Calculated properties

hexagonal ordered RbAgSe0.5Te0.5 (#187) by N12 => lowest zone-center optical phonon frequency (negative if imaginary) 34.04 cm⁻¹
ScC2 (P6/mmm) by PET-OMAD-S (machine-learned potential) (remark: doubtful: it relaxed to a cell whose proportions differ from the given one's by over 8%) => lowest zone-center optical phonon frequency (negative if imaginary) 303.8 cm⁻¹